MACE-MPA-0 (machine-learned potential) predicts that Li3AsSSe3 (Cm, monoclinic) (Cm order with 50% unlike pairs) has a volume of 23.9 Å³/atom. r²SCAN+U predicts that MoO(OH) (Pnma) has a volume of 9.8 Å³/atom. BEEF-vdW gives CoNiAl (I4mm, tetragonal) a volume of 11.8 Å³/atom. rigid-ion Morse (force field) predicts that Sr3Ge2O7 (I4/mmm, tetragonal) has a volume of 12.4 Å³/atom.